Simulation summary

When Zr4SnSe6Te4 [P3m1] is calculated with HSE06, the computed band gap is 0.00 eV.

When the KTaO3/BiSc0.75Al0.25O3 interface, strained to KTaO3 (001) is calculated with a dielectric-dependent hybrid with spin–orbit coupling (remark: this method failed a lab check: barrier for electrons), the electron barrier from the first layer into the second is 0.485 eV.

We ran r2SCAN+U+rVV10 on Rb2KTiBr6 [Pmmn] and found that its nearest neighbours (Ti–Br) is 2.57 Å, its nearest neighbours (K–Br) is 3.10 Å and its nearest neighbours (Rb–Br) is 3.50 Å.

When Zr7TaCo2Ni2 [Cmm2] is calculated with PBEsol, the volume is 17.3 Å³ per atom.

When HfS [P6_3/mmc] is calculated with rSCAN, the density of states within about 0.4 eV of the Fermi level is 0.322 states/eV per atom.

When V_Ga in Ga4GeSb2Te [I-42m] is calculated with DD-RSH-CAM, the transition level above valence band (-2/-3) is 0.66 eV and the transition level below conduction band (-2/-3) is 0.26 eV.

We ran r2SCAN+rVV10 on C12H12O4 [C2/m] and found that its energy of formation is -0.11 eV per atom.

We ran optPBE-vdW on V2AlC MAX phase [P63/mmc] and found that its density of states within about 0.2 eV of the Fermi level is 0.594 states/eV per atom.

When the Cu 2p core level of stannite Cu2HgGeS4 [I-42m] (reference: copper, in space group 225) is calculated with r2SCAN, the binding energy from the valence band top is 932.26 eV, the binding energy shift is -0.44 eV, the initial state part of the shift is -1.32 eV and the screening part of the shift is 0.88 eV.

When Ca2Pd2Si [Fdd2] is calculated with r2SCAN, the resistivity times mean free path along worst axis is 101 ×10⁻¹⁶ Ω m².

When FeRh2Ir2 [Immm] is calculated with r2SCAN, the computed band gap is 0.00 eV.

We ran GW (G0W0@r2SCAN) on CaMg2S3 [P-3m1] and found that its computed band gap is 4.89 eV.

We ran HSE06 on LaCuSnSeS2 [Cmcm] and found that its computed least direct gap is 2.17 eV, its computed band gap with spin-orbit coupling is 1.96 eV and its computed least direct gap with spin-orbit coupling is 2.13 eV.

We ran r2SCAN on ordered CdTe0.8S0.2 [I-4] (temperature: 300) and found that its lattice thermal conductivity in its best direction at 300 K by the Boltzmann equation in r2SCAN is 4.29 W/(m K), its mean lattice thermal conductivity with one isotope of each element at 300 K by the Boltzmann equation in r2SCAN is 4.14 W/(m K), its share of the heat-carrying phonons' scattering that is by four-phonon collisions at 300 K by the Boltzmann equation in r2SCAN is 22.6 %, its free path beyond which half of the heat is carried at 300 K by the Boltzmann equation in r2SCAN is 209.2 nm, its lattice thermal conductivity along a at 300 K by the Boltzmann equation in r2SCAN is 4.29 W/(m K) and its lattice thermal conductivity along b at 300 K by the Boltzmann equation in r2SCAN is 4.29 W/(m K).

We ran r2SCAN on LaYIn3 [Cmcm] and found that its shear modulus is 30.9 GPa, its Young's modulus is 78.3 GPa, its Poisson ratio is 0.27, its density is 6.77 g/cm³, its hydrostatic bulk modulus is 52.2 GPa and its universal anisotropy index is 2.6.

When a-(Ta2O5)0.351(BaO)0.257(TiO2)0.23(WO3)0.162 is calculated with r2SCAN+rVV10 (remark: a learned potential made the glass), the density is 6.50 g/cm³.

We ran r2SCAN with spin–orbit coupling on Ba2Ca2P2Se [I4/mmm] (remark: The undoped crystal's own electrons and holes change the coefficient by 10 μV/K or more up to 10¹⁸ per cm³ at 600 K and up to 10¹⁹ at 900 K, and the second set's often at heavier doping and lower temperature too. Those values, of which some even have their sign reversed, hang on the gap, and on giving electrons and holes the same relaxation time. r2SCAN usually makes a gap too narrow. HSE06 gives these bands a gap of 1.00 eV) and found that its undoped conductivity over relaxation time (600 K) is 0.0097 ×10¹⁸ per Ω m s and its undoped conductivity over relaxation time (900 K) is 0.14 ×10¹⁸ per Ω m s.

When MgSnAsP [Cc] is calculated with r2SCAN+rVV10 and r2SCAN (remark: signs depend on the cell's orientation), the piezoelectric strain coefficient (d31) is -1.4 pC/N, the piezoelectric strain coefficient (d32) is 1.5 pC/N, the piezoelectric strain coefficient (d33) is 0.0 pC/N and the piezoelectric strain coefficient (d35) is 0.6 pC/N.

When ZrTiSn [P4/nmm] is calculated with r2SCAN, the states at the Fermi level is 0.54 per eV per atom.

When AuAg4CuSn4 [Pm] is calculated with MACE-MPA-0 (machine-learned potential), the volume is 22.0 Å³ per atom.

When Mo2FeBe2 [P4/mbm] (double counting: fixed, bands: r2scan, kelvin: 600) is calculated with r2SCAN+DMFT at 600 K with a fixed double counting, the magnetic ions' share of the states at the poorer edge of the gap by DMFT, taken as 0 if there is no gap or a wide band sets it is 0.00 %.

When Ca2ScMn6Si6 [I4/mmm] is calculated with r2SCAN, the field gradient Vzz (Ca) is -0.56 ×10²¹ V/m², the field gradient's asymmetry (Ca) is 0.00, the quadrupole coupling size (Ca) is 0.554 MHz, the highest NQR line (Ca) is 0.119 MHz, the field gradient Vzz (Sc) is -1.58 ×10²¹ V/m² and the field gradient's asymmetry (Sc) is 0.00.

In experiments on As4S3 (Pnma), the density is 3.58 g/cm³ (dimorphite, measured density). When dimorphite (As4S3) [Pnma] is calculated with r2SCAN+rVV10, the density is 3.60 g/cm³, the energy above competing phases is 14 meV/atom and the cohesive energy is 3.19 eV/atom.

We ran r2SCAN+U on NpPu4O10 [I4/m] and found that its volume is 13.2 Å³ per atom.